Computed values

cubic Ba4LiO12Sb3 (Im-3m); r²SCAN; total spin moment 0.00 μB per formula unit
monoclinic FeP2Pt (P21/m); PBEsol; total spin moment 0.13 μB per formula unit
Rb4IrO4 (I4/m); HSE06 (remark: not the ground state); total spin moment 3.00 μB per formula unit
tetragonal CoCuTi4 (P4/mmm); r2SCAN+SOC; total spin moment 0.68 μB per formula unit
rhombohedral CuSeY2 (R-3m); r2SCAN+rVV10 (remark: the magnetic order is undecided); total spin moment 0.00 μB per formula unit
monoclinic HgO7S2 (P21/c); r²SCAN; total spin moment 0.00 μB per formula unit
ScInSe3 (P-3m1); r2SCAN+rVV10; total spin moment 0.00 μB per formula unit
tetragonal Mg3NNa5Sb (P4mm); r²SCAN; total spin moment 0.2 μB per formula unit